Simulation summary

Within DFT-r2SCAN, cubic Y₄ZnSe₃ (space group Pm3̄m, #221) is found to have an interband ε2 (0.5 eV) of 32, an interband ε2 (0.75 eV) of 31, an interband ε2 (1 eV) of 21, an interband ε2 (1.25 eV) of 21, an interband ε2 (1.5 eV) of 10 and an interband ε2 (2 eV) of 5.8. Within DFT-r2SCAN, Ta2W5Mo (space group Pbam) is found to have an interband ε2 (3 eV) of 21 and an interband ε2 (5 eV) of 21. Within DFT-r2SCAN, tetragonal Rh₅IrPt₄ (space group P4/mmm, #123) is found to have an interband ε2 (0.5 eV) of 220, an interband ε2 (0.75 eV) of 97, an interband ε2 (1 eV) of 63, an interband ε2 (1.25 eV) of 46, an interband ε2 (1.5 eV) of 39 and an interband ε2 (2 eV) of 27. cubic ScMgAgIn (space group F4̄3m, #216) was studied in DFT-r2SCAN, where its interband ε2 (3 eV) equals 19 and its interband ε2 (5 eV) equals 8.5. Within DFT-r2SCAN, orthorhombic Pt₅Zn (space group Cmmm, #65) is found to have an interband ε2 (0.5 eV) of 141, an interband ε2 (0.75 eV) of 87, an interband ε2 (1 eV) of 63, an interband ε2 (1.25 eV) of 50, an interband ε2 (1.5 eV) of 43 and an interband ε2 (2 eV) of 27. Within DFT-r2SCAN, tetragonal SrPdAuGa₂ (space group I4̄m2, #119) is found to have an interband ε2 (3 eV) of 5.0 and an interband ε2 (5 eV) of 5.4. Within DFT-r2SCAN, hexagonal NdRhIn (space group P6̄2m, #189) is found to have an interband ε2 (3 eV) of 13 and an interband ε2 (5 eV) of 6.1. Within DFT-r2SCAN, tetragonal BiZr₂O₂ (space group I4/mmm, #139) is found to have an interband ε2 (3 eV) of 12 and an interband ε2 (5 eV) of 8.7. Within DFT-r2SCAN, tetragonal MoMnCo₂ (space group P4/mmm, #123) is found to have an interband ε2 (0.5 eV) of 34, an interband ε2 (0.75 eV) of 38, an interband ε2 (1 eV) of 30, an interband ε2 (1.25 eV) of 27, an interband ε2 (1.5 eV) of 24 and an interband ε2 (2 eV) of 27. tetragonal ZrCoPt₂ (space group P4/mmm, #123) was studied in DFT-r2SCAN, where its interband ε2 (3 eV) equals 24 and its interband ε2 (5 eV) equals 8.3. Within r²SCAN+rVV10, monoclinic Ag₄SbSe₄ (space group C2/m, #12) is found to have an interband ε2 (3 eV) of 15 and an interband ε2 (5 eV) of 5.9. Within DFT-r2SCAN, orthorhombic Ca₂NiIr₂ (space group Immm, #71) is found to have an interband ε2 (3 eV) of 11 and an interband ε2 (5 eV) of 7.3. Within DFT-r2SCAN, monoclinic ZrRh₂ (space group C2/m, #12) is found to have an interband ε2 (3 eV) of 22 and an interband ε2 (5 eV) of 14. rhombohedral LaSc₂Pt₄Al (space group R3̄m, #166) was studied in DFT-r2SCAN, where its interband ε2 (3 eV) equals 8.6 and its interband ε2 (5 eV) equals 9.3. Within r²SCAN+rVV10, tetragonal Sn₃Te (space group P4/mmm, #123) is found to have an interband ε2 (0.5 eV) of 71, an interband ε2 (0.75 eV) of 48, an interband ε2 (1 eV) of 39, an interband ε2 (1.25 eV) of 40, an interband ε2 (1.5 eV) of 51 and an interband ε2 (2 eV) of 35. Within DFT-r2SCAN, tetragonal MgPd₇Te₂ (space group I4/mmm, #139) is found to have an interband ε2 (3 eV) of 10 and an interband ε2 (5 eV) of 4.5. monoclinic Sr₂Ag₃Au₂ (space group C2/m, #12) was studied in DFT-r2SCAN, where its interband ε2 (3 eV) equals 4.6 and its interband ε2 (5 eV) equals 4.2. monoclinic YGa₄ (space group P2₁/m, #11) was studied in DFT-r2SCAN, where its interband ε2 (3 eV) equals 21 and its interband ε2 (5 eV) equals 8.1. cubic Hf₂ReRh (space group Fm3̄m, #225) was studied in DFT-r2SCAN, where its interband ε2 (3 eV) equals 15 and its interband ε2 (5 eV) equals 13. Within DFT-r2SCAN, RhNbO4 (space group Cmmm) is found to have an interband ε2 (3 eV) of 7.6 and an interband ε2 (5 eV) of 6.1. Within DFT-r2SCAN, hexagonal Y₃In (space group P6₃/mmc, #194) is found to have an interband ε2 (0.5 eV) of 41, an interband ε2 (0.75 eV) of 28, an interband ε2 (1 eV) of 32, an interband ε2 (1.25 eV) of 27, an interband ε2 (1.5 eV) of 23 and an interband ε2 (2 eV) of 16. Within DFT-r2SCAN, Sc6Ge2SbSe3 (space group C2/m) is found to have an interband ε2 (0.5 eV) of 1.2, an interband ε2 (0.75 eV) of 4.0, an interband ε2 (1 eV) of 9.2, an interband ε2 (1.25 eV) of 12, an interband ε2 (1.5 eV) of 14 and an interband ε2 (2 eV) of 14. orthorhombic MgIrCu (space group Imma, #74) was studied in DFT-r2SCAN, where its interband ε2 (3 eV) equals 13 and its interband ε2 (5 eV) equals 6.3. Within DFT-r2SCAN, tetragonal Pd₈Te (space group I4/mmm, #139) is found to have an interband ε2 (0.5 eV) of 112, an interband ε2 (0.75 eV) of 92, an interband ε2 (1 eV) of 62, an interband ε2 (1.25 eV) of 44, an interband ε2 (1.5 eV) of 31 and an interband ε2 (2 eV) of 18. Within DFT-r2SCAN, tetragonal LaNb₂Ir₂ (space group I4/mmm, #139) is found to have an interband ε2 (3 eV) of 13 and an interband ε2 (5 eV) of 14. rock-salt LaO (space group Fm3̄m, #225) was studied in DFT-r2SCAN, where its interband ε2 (3 eV) equals 1.9 and its interband ε2 (5 eV) equals 0.71. orthorhombic V₃Rh (space group Cmcm, #63) was studied in DFT-r2SCAN, where its interband ε2 (0.5 eV) equals 98, its interband ε2 (0.75 eV) equals 95, its interband ε2 (1 eV) equals 88, its interband ε2 (1.25 eV) equals 64, its interband ε2 (1.5 eV) equals 52 and its interband ε2 (2 eV) equals 31. tetragonal Mg₅PdAu₂Sn₂ (space group P4/mbm, #127) was studied in DFT-r2SCAN, where its interband ε2 (3 eV) equals 7.0 and its interband ε2 (5 eV) equals 3.1. Within DFT-r2SCAN, monoclinic Sr₃Ag₄Zn₂ (space group C2/m, #12) is found to have an interband ε2 (0.5 eV) of 77, an interband ε2 (0.75 eV) of 28, an interband ε2 (1 eV) of 18, an interband ε2 (1.25 eV) of 16, an interband ε2 (1.5 eV) of 15 and an interband ε2 (2 eV) of 9.6. Within DFT-r2SCAN, BaPdGa4 (space group Pmma) is found to have an interband ε2 (0.5 eV) of 47, an interband ε2 (0.75 eV) of 30, an interband ε2 (1 eV) of 30, an interband ε2 (1.25 eV) of 31, an interband ε2 (1.5 eV) of 29 and an interband ε2 (2 eV) of 22. TbCuIn (space group P-62m) was studied in DFT-r2SCAN, where its interband ε2 (0.5 eV) equals 30, its interband ε2 (0.75 eV) equals 43, its interband ε2 (1 eV) equals 34, its interband ε2 (1.25 eV) equals 30, its interband ε2 (1.5 eV) equals 29 and its interband ε2 (2 eV) equals 17. Within DFT-r2SCAN, hexagonal LaIr₃Sn₂ (space group P6/mmm, #191) is found to have an interband ε2 (3 eV) of 13 and an interband ε2 (5 eV) of 8.6.